First-principles data

Crystal & Symmetry & Method & Result \\
\hline
InPS3 & Immm & PET-OMAD-S (machine-learned potential) & Voigt–Reuss–Hill shear modulus 9.84 GPa; Hill-averaged Young's modulus 25.11 GPa; ν$_{H}$ 0.276; longitudinal sound velocity v$_{l}$ (polycrystalline) 3.005 km/s; isotropic aggregate V$_{S}$ 1.672 km/s; elastic-constant Debye temperature T$_{D}$ 195.4 K \\
In$_{3}$GaSb$_{4}$ & No. 160 & PET-OMat-S (machine-learned potential) & Voigt–Reuss–Hill shear modulus 18.10 GPa; Hill-averaged Young's modulus 46.91 GPa; elastic stiffness constant C$_{11}$ 66.05 GPa; elastic stiffness constant C$_{12}$ 26.86 GPa; elastic stiffness constant C$_{13}$ 21.04 GPa; elastic stiffness constant C$_{33}$ 75.32 GPa \\
Ni2Sn3 & P63/mmc & PET-OMAD-S (machine-learned potential) & Voigt–Reuss–Hill shear modulus 45.75 GPa; Hill-averaged Young's modulus 119.4 GPa; elastic stiffness constant C$_{11}$ 153.6 GPa; elastic stiffness constant C$_{12}$ 82.38 GPa; elastic stiffness constant C$_{13}$ 70.43 GPa; elastic stiffness constant C$_{33}$ 163.1 GPa \\
Cs$_{5}$CuSb$_{2}$ & No. 166 & SevenNet-0 (machine-learned potential) & Voigt–Reuss–Hill shear modulus 7.55 GPa; Hill-averaged Young's modulus 19.62 GPa; elastic stiffness constant C$_{11}$ 24.07 GPa; elastic stiffness constant C$_{12}$ 10.15 GPa; elastic stiffness constant C$_{13}$ 11.64 GPa; elastic stiffness constant C$_{33}$ 33.93 GPa \\